Calculated properties

Task: estimate the r2SCAN+U result for Fe1 O13 Pb4 Sb3 (R3m).
Answer: total magnetic moment per atom 0.0 Bohr magnetons per atom

In the lab, CaTiO3 (Pnma) shows a bulk modulus of 176 GPa.
Task: estimate the DFT (r2SCAN) result for tetragonal calcium titanate.
Answer: elastic bulk modulus 188 GPa

Task: estimate the DFT (PBEsol) result for CuBS2 (I-42d) (+3% uniaxial strain along [001]).
Answer: frequency of the lowest Γ-point optical mode (negative values denote imaginary frequencies) 104.7 cm-1, direction-averaged lattice contribution to the thermal conductivity at 300 K 13.53 W m-1 K-1, κph(300 K) perpendicular to the c axis 12.99 W m-1 K-1, κL along the c axis at 300 K 14.61 W m-1 K-1 and average κL at 300 K (isotopically pure) 13.72 W m-1 K-1

Task: estimate the r2SCAN+rVV10 result for Cs1 Te3 Tl1 U1 (P21/m).
Answer: volume per atom 40 Å³/atom

Q: What does DFT (r2SCAN) give for B2 C1 Ca1 (P42/mbc)?
A: The plasma energy is 2.15 eV, the root-mean-square Fermi velocity is 2.79 ×10⁵ m/s, the electrical resistivity times electron MFP is 34.4 ×10⁻¹⁶ Ω m², the ωp,min is 1.43 eV, the largest intraband plasma frequency is 2.42 eV and the resistivity–mean free path product along the best axis is 26.9 ×10⁻¹⁶ Ω m².

Q: What does DFT (r2SCAN) give for CaAu4InGa2 (R-3m)?
A: The DOS at EF is 0.36 per eV per atom.

Task: estimate the r2SCAN+U shifted to the HSE06 gap result for F6 Mo1 Rb2 (P-3m1).
Answer: refractive index for 589 nm light polarised normal to the c axis 1.59 and refractive index along the c axis at 589 nm 1.56

Task: estimate the DFT (r2SCAN) result for Ga1 O6 Pa1 Sr2 (P21/c).
Answer: average atomic basin volume of strontium from Bader analysis 16.4 Å3, average atomic basin volume of gallium from Bader analysis 7.1 Å3, average atomic basin volume of protactinium from Bader analysis 15.1 Å3 and average atomic basin volume of oxygen from Bader analysis 13.8 Å3

Task: estimate the hybrid DFT (HSE06) result for Ni1 O2 Rh1 (R-3m).
Answer: maximum magnitude of the atomic-sphere moment μ(Ni) 1.50 Bohr magnetons, maximum magnitude of the atomic-sphere moment μ(Rh) 0.90 Bohr magnetons and maximum magnitude of the atomic-sphere moment μ(O) 0.11 Bohr magnetons

Q: What does SevenNet-l3i5 (machine-learned potential) give for In1 O3 Sb1 (Pnma)?
A: The volume per atom is 14 Å³/atom.

Task: estimate the r2SCAN+SOC result for post-aragonite barium carbonate.
Answer: valence-band spin splitting 0.00 meV, valence-band linear Rashba/Dresselhaus spin-splitting coefficient 0.00 eV Å, spin splitting ΔCB 0.00 meV and spin-splitting coefficient αCB 0.00 eV Å

Task: estimate the DFT (PBEsol) result for ordered GeTe0.5Se0.5 (Pm).
Answer: speed of sound (shear waves, polycrystal) 2.219 km s⁻¹ and Debye temperature from elastic constants 251.8 K

Task: estimate the DFT (r2SCAN) result for Ag1 B3 Ba1 S6 (Cc) (remark: signs depend on the cell's orientation).
Answer: second harmonic generation (SHG) coefficient d11 -15.4 pm/V, second harmonic generation (SHG) coefficient d12 7.27 pm/V, second harmonic generation (SHG) coefficient d13 -2.81 pm/V, second harmonic generation (SHG) coefficient d31 -2.20 pm/V, second harmonic generation (SHG) coefficient d32 -1.47 pm/V and second harmonic generation (SHG) coefficient d33 1.30 pm/V

Task: estimate the hybrid DFT (HSE06) result for C on O's site next to S on O's site in beta-Ga2O3 (C2/m) (remark: at or just beyond a band edge in HSE06).
Answer: charge-state transition level (0/2-) referenced to the VBM 4.42 eV and charge-state transition level (0/2-) under the CBM -0.23 eV

Task: estimate the DFT (r2SCAN) result for Cs1 Lu1 O8 W2 (P2/c).
Answer: effective mass of electrons 5.00 mₑ

Task: estimate the hybrid DFT (HSE06) result for an O interstitial adjacent to an O interstitial (O_i–O_i) in corundum (alumina).
Answer: charge-state transition level (2+/+) referenced to the VBM 0.96 eV, charge-state transition level (2+/+) under the CBM 7.15 eV, charge-state transition level (+/0) referenced to the VBM 1.37 eV, donor ionization energy (+/0) 6.74 eV, charge-state transition level (0/2-) referenced to the VBM 4.06 eV and charge-state transition level (0/2-) under the CBM 4.04 eV